At the HSE06 with spin–orbit coupling level, hole-type charge carriers in Zr₃Pd₄Bi₂Sb₂ (I4̄2m, #121) shows a Seebeck coefficient α for a doping density of 1e+18/cm³ at 600 K of 543 μV/K, a Seebeck coefficient α for a doping density of 1e+19/cm³ at 600 K of 407 μV/K, a Seebeck coefficient α for a doping density of 1e+20/cm³ at 600 K of 215 μV/K and a Seebeck coefficient α for a doping density of 1e+21/cm³ at 600 K of 80 μV/K. At the r2SCAN with spin–orbit coupling level, holes in SrCa2N2 (P-3m1) shows a Seebeck coefficient α for a doping density of 1e+18/cm³ at 600 K of 764 μV/K, a Seebeck coefficient α for a doping density of 1e+19/cm³ at 600 K of 566 μV/K, a Seebeck coefficient α for a doping density of 1e+20/cm³ at 600 K of 369 μV/K and a Seebeck coefficient α for a doping density of 1e+21/cm³ at 600 K of 183 μV/K. At the r2SCAN with spin–orbit coupling level, free carriers (electrons) in elpasolite-type (NH₄)₂NaInF₆ shows a Seebeck coefficient α for a doping density of 1e+18/cm³ at 600 K of -508 μV/K, a Seebeck coefficient α for a doping density of 1e+19/cm³ at 600 K of -312 μV/K and a Seebeck coefficient α for a doping density of 1e+20/cm³ at 600 K of -135 μV/K. According to r2SCAN with spin–orbit coupling, holes in Zn3Al2SeS5 (R3) has a Seebeck coefficient α for a doping density of 1e+18/cm³ at 600 K of 685 μV/K, a Seebeck coefficient α for a doping density of 1e+19/cm³ at 600 K of 486 μV/K, a Seebeck coefficient α for a doping density of 1e+20/cm³ at 600 K of 290 μV/K and a Seebeck coefficient α for a doping density of 1e+21/cm³ at 600 K of 106 μV/K.